DFT results

Crystal; Symmetry; Case; Method; Wavenumber below which modes carry 50% of the heat in a polycrystal with 100 nm grains [cm⁻¹]; Wavenumber below which modes carry 90% of the heat in a polycrystal with 100 nm grains [cm⁻¹]
half-Heusler TaPtGa; -; at T = 300 K; DFT (r2SCAN); 91; 154
orthorhombic CoSbS₃; Pnma; at T = 600 K; DFT (r2SCAN); 105; 195
orthorhombic SrGa₂Te₄; Cccm; at T = 300 K; r2SCAN+rVV10; 39; 104
Al3BC3; P63cm; at 300 K; DFT (r2SCAN); 165; 324